Calculations on Li3PtAg5Sn3 (space group #156) with DFT (r2SCAN) yield a conventional cell volume of 211.3 Å³ and a number of atoms in the cell of 12. Calculations on MgRu2Al3 (space group P4/mmm) with DFT (PBEsol) yield a conventional cell volume (6 atoms) of 87.95 Å³. Calculations on Mg2Cd3ZnSe6 (space group #10) with DFT (r2SCAN) yield a conventional cell volume (Z = 1) of 266.0 Å³ and a volume per atom of 22.17 Å³. With DFT (PBEsol), we obtain for NaCu3O2 (space group #166) a conventional cell volume (hexagonal axes, 18 atoms) of 259.4 Å³.